We ran r²SCAN on Zr₇Te(100) surface in Fm-3m, #225 and found that its surface energy is 1.5 J/m².
We ran GGA-PBEsol on Ir₃PtGa₄(110) surface in P4/mmm, #123 (8.2-Å-thick slab) and found that its surface energy is 1.7 J/m².
We ran r2SCAN+rVV10 on MgInPTe(110) surface in Pmn2₁, #31 and found that its surface energy is 0.5 J/m².
When ordered Ga₀.₂₅Al₀.₇₅Sb(310) surface in P-43m, #215 is calculated with r2SCAN+rVV10, the surface energy is 0.8 J/m².
We ran r²SCAN on V₃W₄Mo₄(510) surface in C2/m, #12 and found that its surface energy is 3.4 J/m².
When MgIr₈(110) surface in I4/mmm, #139 (11.5-Å-thick slab) is calculated with r2SCAN+D3(BJ), the surface energy is 3.5 J/m².
We ran r2SCAN+rVV10 on C₁₀H₂₀CaN₂O₈S₂(112) surface in P-1, #2 (top layer O, then H) and found that its surface energy is 0.2 J/m².
We ran r²SCAN on HgBeS₂(100) surface in Pna2₁, #33 (top layer S, then Hg) and found that its surface energy is 0.4 J/m².